DFT results

At the r2SCAN meta-GGA level, ZrPd5Al in P4/mmm shows a Vzz(Zr) of -1.85 ×10²¹ V/m², an EFG asymmetry parameter η at the Zr site of 0.00, a magnitude of the Zr quadrupole coupling constant of 7.89 MHz, a highest pure quadrupole resonance frequency of zirconium of 2.37 MHz, a Vzz(Al) of -0.27 ×10²¹ V/m² and an EFG asymmetry parameter η at the Al site of 0.00.
According to r²SCAN+rVV10, RbAgSnTe3 in P2_1/m has a Vzz(Rb) of -1.95 ×10²¹ V/m², an EFG asymmetry parameter η at the Rb site of 0.40, a magnitude of the Rb quadrupole coupling constant of 6.31 MHz, a highest pure quadrupole resonance frequency of rubidium of 3.24 MHz, a Vzz(Ag) of 1.23 ×10²¹ V/m² and an EFG asymmetry parameter η at the Ag site of 0.04.
At the r²SCAN+U level, KPbCeBr6 in P-31c shows a Vzz(Br) of -10.4 ×10²¹ V/m², an EFG asymmetry parameter η at the Br site of 0.63, a magnitude of the Br quadrupole coupling constant of 77.3 MHz and a highest pure quadrupole resonance frequency of bromine of 41.2 MHz.
At the r2SCAN meta-GGA level, TbCo9Si4 in I4/mcm shows a Vzz(Si) of -2.07 ×10²¹ V/m² and an EFG asymmetry parameter η at the Si site of 0.73.